Simulation summary

| crystal | space group | theory | shear modulus [GPa] | Young's modulus [GPa] |
|---|---|---|---|---|
| Mg1 N3 Ti2 | #193 | r²SCAN | 150 | 372 |